| Formula | Space group | System | Functional | Energy relative to the ordered R3m structure [meV/atom] |
|---|---|---|---|---|
| Pb7Se3Te4 | No. 166 | R-3m order with 29% unlike pairs | GFN1-xTB (tight binding) | -0.104 |